orthorhombic AcAu intermetallic (Cmcm); r²SCAN; cell volume (Z = 4) 245.1 Å³; volume per atom 30.64 Å³
monoclinic Ge3As2Se3 (P21); r2SCAN+rVV10; volume of the conventional unit cell 398.1 Å³; number of formula units Z 2
monoclinic SnHg2Mg3Se6 (tin mercury magnesium selenide) (C2); r²SCAN; volume of the conventional unit cell 548.7 Å³; number of formula units Z 2
3R-WS2 (R3m); rVV10; cell volume V (hexagonal axes) 167.1 Å³; number of atoms in the cell 9
orthorhombic SrAu2Zn4 intermetallic (Pnma); r²SCAN; cell volume V (Z = 4) 512.4 Å³
cubic Cs3RbO2 (cesium rubidium oxide) (Pn-3m); GGA-PBEsol; conventional cell volume 342.7 Å³; number of formula units Z 2
tetragonal Pb2ZrTiO6 (lead zirconium titanium oxide) (P4/mmm); GGA-PBEsol; unit cell volume (10 atoms) 131.9 Å³
Lu2MoO6 (I-42m); PET-OMAD-S (machine-learned potential); volume of the conventional unit cell (18 atoms) 244.9 Å³
monoclinic C9H20Cl4N4O2Si (P21); r2SCAN+rVV10; unit cell volume (Z = 2) 820.0 Å³
hexagonal YNiAl intermetallic (P-62m); MACE-MPA-0 (machine-learned potential); conventional cell volume (9 atoms) 165.2 Å³
rhombohedral CuCoAl2O6 (copper cobalt aluminum oxide) (R3); r2SCAN+U; cell volume V (hexagonal axes, 30 atoms) 263.1 Å³
tetragonal PbSnF2Br2 (P4mm); r²SCAN; cell volume (6 atoms) 132.9 Å³